First-principles data

CsLiTlVO4 (Cmc21) | r2SCAN+rVV10 | net magnetic moment μ: 0.00 μB per atom
LiBC (P63/mmc) | GGA-PBE | net magnetic moment μ: 0.00 μB per atom
Mn3CrO4 (P-42m) | r2SCAN+U | net magnetic moment μ: 0.12 μB per atom
Cs2Ag2SnTe4 (P42/mcm) | GGA-PBE | net magnetic moment μ: 0.00 μB per atom
CoPS (P213) | r²SCAN | net magnetic moment μ: 0.00 μB per atom
CdIn2SiP4 (I-42m) | r²SCAN | net magnetic moment μ: 0.00 μB per atom
MnGeTe3 (Cc) | r²SCAN | net magnetic moment μ: 0.00 μB per atom
MnHf(BO3)2 (R-3) | r2SCAN+U | net magnetic moment μ: 0.00 μB per atom
CaMgTi2O6 (P42/nmc) | r²SCAN | net magnetic moment μ: 0.00 μB per atom
AuSnSb7 (P3m1) | r²SCAN | net magnetic moment μ: 0.00 μB per atom
SnWO4 (C2) | r²SCAN | net magnetic moment μ: 0.00 μB per atom
MnWBr5 (C2221) | r2SCAN+U+rVV10 | net magnetic moment μ: 0.00 μB per atom
BaAgTeBr (P4/nmm) | r2SCAN+rVV10 | net magnetic moment μ: 0.00 μB per atom
GdSiI (P-3m1) | r2SCAN+rVV10 | net magnetic moment μ: 0.00 μB per atom
BaRuSn4 (I4/mcm) | r²SCAN | net magnetic moment μ: 0.00 μB per atom
Rb2NaAs (Cmcm) | HSE | net magnetic moment μ: 0.00 μB per atom
NaCl-type NdN | GGA-PBE (remark: 4f moments left out) | net magnetic moment μ: 0.00 μB per atom [measured: saturation moment per atom 1.55 μB (NaCl type, 0 K)]
BePt(CN)2 (R3m) | r²SCAN | net magnetic moment μ: 0.00 μB per atom
demartinite (K2SiF6) | HSE | net magnetic moment μ: 0.00 μB per atom
Sr8Cu3In4N5 (Immm) | r²SCAN | net magnetic moment μ: 0.00 μB per atom
TiGe2F6 (C2/m) | r2SCAN+D4 | net magnetic moment μ: 0.00 μB per atom
PaHfTc2 (Fm-3m) | r²SCAN | net magnetic moment μ: 0.00 μB per atom
ZnIn2SeS2 (P3m1) | r2SCAN+rVV10 | net magnetic moment μ: 0.00 μB per atom
Li5Pd2 (P4/mbm) | r2SCAN+rVV10 | net magnetic moment μ: 0.00 μB per atom
Y2GaAl7 (C2/m) | r²SCAN | net magnetic moment μ: 0.00 μB per atom
scheelite LaNbO4 | HSE | net magnetic moment μ: 0.00 μB per atom
K2CuP (Cmcm) | HSEsol | net magnetic moment μ: 0.00 μB per atom
TiNb (Pm-3m) | r²SCAN | net magnetic moment μ: 0.00 μB per atom
Ca2PbWO6 (C2/c) | r2SCAN+U | net magnetic moment μ: 0.00 μB per atom
LiAs5O12 (P-31m) | HSE | net magnetic moment μ: 0.00 μB per atom
Mg4NiSiH4 (Amm2) | r²SCAN | net magnetic moment μ: 0.00 μB per atom
PbBeF4 (I41/a) | r²SCAN | net magnetic moment μ: 0.00 μB per atom